formula; symmetry; theory; remark; p-type pinning level above the valence band edge [eV]; n-type doping limit below the CBM [eV]
tetragonal tungsten oxide tetrafluoride; No. 79; r2SCAN+rVV10 with HSE06 band edges; only lower bounds; 2.78; -0.44
Cu2CdGeTe2Se2; C2; r2SCAN+rVV10 with HSE06 band edges; -; -0.08; 0.26
orthorhombic BaYCuTe3; No. 63; r2SCAN+rVV10 with HSE06 band edges; -; -0.37; 0.32
dolomite-type CaSn(BO3)2; -; r2SCAN with HSE06 band edges; only lower bounds; 1.26; 0.83
cubic Y3Au3Sb4; No. 220; r2SCAN with HSE06 band edges; -; -0.24; -0.19
NdB3O6; C2/c; r2SCAN with HSE06 band edges; only lower bounds; 1.23; 2.33
γ-YDS; -; r2SCAN with HSE06 band edges; -; 1.34; 0.98
ScInSe2; R3m; r2SCAN+rVV10 with HSE06 band edges; -; -0.74; 0.40